Calculated properties

triclinic PbLu$_{15}$W$_{7}$TcO$_{48}$ in P1, No. 1 / r2SCANh / cell volume 855.4 Å³ / number of atoms in the cell 72
rhombohedral SnBiSbSe$_{4}$ in R3m, No. 160 / rev-vdW-DF2 / cell volume (hexagonal axes) 587.7 Å³ / number of atoms in the cell 21
hexagonal intermetallic TiAl$_{2}$ in P6/mmm, No. 191 / DFT (r2SCAN) / cell volume 47.70 Å³ / number of atoms in the cell 3
triclinic RbICl in P$\bar{1}$, No. 2 / DFT-LDA (remark: doubtful) / cell volume (6 atoms) 215.1 Å³ / volume per atom 35.84 Å³
trigonal CoAg$_{3}$C$_{6}$As$_{6}$ in P$\bar{3}$1m, No. 162 / PET-OMat-S (machine-learned potential) / cell volume (16 atoms) 384.0 Å³
Ho11In6Ge4 in I4/mmm / DFT (r2SCAN) / cell volume 2102 Å³ / number of atoms in the cell 84
tetragonal lithium scandium oxide in I4$_{1}$/amd, No. 141 / DFT (r2SCAN) / cell volume (16 atoms) 162.1 Å³ / volume per atom 10.13 Å³
trigonal HfSi$_{7}$C$_{8}$ in P3m1, No. 156 / DFT-LDA / cell volume (Z = 1) 172.8 Å³
orthorhombic intermetallic Ca$_{4}$NiCo$_{3}$ in Pmm2, No. 25 / MACE-MPA-0 (machine-learned potential) / cell volume 181.9 Å³ / number of atoms in the cell 8 / volume per atom 22.74 Å³
orthorhombic In$_{3}$Ga$_{2}$AsSb$_{4}$ in Imm2, No. 44 / SevenNet-0 (machine-learned potential) / cell volume 649.4 Å³ / number of formula units Z 2 / volume per atom 32.47 Å³
hexagonal sodium tin nitride NaSnN in P6$_{3}$mc, No. 186 / DFT (r2SCAN) / cell volume (Z = 2) 105.8 Å³
tetragonal intermetallic Fe$_{3}$Ni in P4/mmm, No. 123 / DFT (r2SCAN) / cell volume 46.32 Å³ / number of formula units Z 1
tetragonal samarium platinum antimonide Sm$_{2}$Pt$_{2}$Sb in P4/mbm, No. 127 / DFT (PBE) / cell volume 234.6 Å³ / number of formula units Z 2
tetragonal intermetallic Y$_{5}$Ru$_{4}$Ni in P4/mmm, No. 123 / r2SCAN+rVV10 / cell volume (10 atoms) 192.1 Å³ / volume per atom 19.21 Å³
orthorhombic Gd$_{2}$NCl$_{2}$I in Pbcn, No. 60 / PBE+U / cell volume 677.8 Å³ / number of formula units Z 4
rhombohedral scandium silver manganese selenide Sc$_{3}$Ag$_{3}$MnSe$_{8}$ in R$\bar{3}$m, No. 166 / DFT (r2SCAN) / cell volume (hexagonal axes, Z = 3) 1029 Å³ / volume per atom 22.87 Å³
monoclinic scandium rhodium palladium hydride ScRhPd$_{2}$H$_{2}$ in C2, No. 5 / DFT (r2SCAN) / cell volume 133.6 Å³ / number of atoms in the cell 12
monoclinic Cd$_{4}$GeSiO$_{8}$ in P2/m, No. 10 / rev-vdW-DF2 / cell volume (14 atoms) 162.3 Å³
tetragonal cesium potassium telluride CsKTe in P4/nmm, No. 129 / DFT (r2SCAN) / cell volume 287.3 Å³ / number of atoms in the cell 6 / volume per atom 47.88 Å³
monoclinic TaSbO$_{4}$ in Pc, No. 7 / DFT (r2SCAN) / cell volume 163.8 Å³ / number of atoms in the cell 12
YCu2In in P63/mmc / DFT (r2SCAN) / cell volume (8 atoms) 148.4 Å³ / volume per atom 18.55 Å³
rhombohedral NaLa$_{2}$BiSeS in R3m, No. 160 / rev-vdW-DF2 / cell volume (hexagonal axes) 582.7 Å³ / number of atoms in the cell 18
triclinic Bi$_{4}$As$_{4}$O$_{11}$S in P1, No. 1 / r2SCAN+D4 / cell volume 324.0 Å³ / number of atoms in the cell 20 / volume per atom 16.20 Å³
monoclinic strontium lanthanum copper hydride SrLaCuH$_{6}$ in Cm, No. 8 / r2SCANh / cell volume (Z = 2) 197.1 Å³ / volume per atom 10.95 Å³
trigonal chromium gold carbide Cr$_{2}$Au$_{2}$C in P$\bar{3}$m1, No. 164 / DFT (r2SCAN) / cell volume 68.65 Å³ / number of atoms in the cell 5
RbUF6 in R-3 / hybrid DFT (HSE06) / cell volume (hexagonal axes, 24 atoms) 458.3 Å³
Nd3Co13B2 in P6/mmm / DFT (r2SCAN) / cell volume (18 atoms) 238.9 Å³
monoclinic GeSiB$_{23}$As$_{23}$ in Cm, No. 8 / r2SCAN+rVV10 / cell volume (Z = 2) 1333 Å³
orthorhombic intermetallic Ca$_{2}$PdNiZn in Imm2, No. 44 / HSE12s / cell volume 207.4 Å³ / number of formula units Z 2
hexagonal titanium hafnium selenide TiHfSe$_{4}$ in P$\bar{6}$m2, No. 187 / PBE+D3(BJ) / cell volume 135.9 Å³ / number of formula units Z 1
In2AlAsSb2 in P3m1 / r2SCAN+D3(BJ) / cell volume (Z = 1) 182.2 Å³
orthorhombic Si$_{3}$CGe$_{2}$ in Imm2, No. 44 / PET-MAD-S 1.6 (machine-learned potential) / cell volume 202.4 Å³ / number of atoms in the cell 12